At the r2SCAN+SOC level, TiIn2 (space group #139) shows a unit cell volume (Z = 2) of 126.4 Å³ and a volume per atom of 21.07 Å³.